Simulation summary

formula; space group; expt.; method; bulk modulus [GPa]
magnesium gallium nitride MgGaN; P4/nmm; -; r2SCAN meta-GGA; 115
NaCl-type sodium iodide; -; bulk modulus 15.1 GPa (piston volume); rev-vdW-DF2; 17
intermetallic Yb2Zn17; R-3m; -; r2SCAN meta-GGA; 86
intermetallic Nb4MoRu3; Pmmm; -; r2SCAN meta-GGA; 242
lithium chromium diphosphate; P2_1; -; r2SCAN+U; 77
beta-Ta3Ge; -; -; GGA-PBEsol; 214
Hf2V2GeSi; P4mm; -; r2SCAN meta-GGA; 169
intermetallic MgPd5Zn2; I4/mmm; -; PET-MAD-S 1.6 (machine-learned potential); 128
lead strontium sulfide Pb2SrS3; P-3m1; -; PET-OMAD-S (machine-learned potential); 53
intermetallic HfCu2Al; P6_3/mmc; -; GGA-PBEsol; 147
C13H8BrNOS; P21; -; r2SCAN+rVV10; 11
manganese(IV) oxide; P4_2/m; MnO2 (pyrolusite, P42/mnm): bulk modulus 260 GPa (isothermal); r2SCAN+U; 96
InB4O6; R-3; -; r2SCAN meta-GGA; 36
La3IrC4; C2/m; -; r2SCAN+rVV10; 105
wolframite-type MnReO4; -; -; r2SCAN+U; 129
zinc tin oxide Zn3Sn2O7; Cmc2_1; -; r2SCAN meta-GGA; 184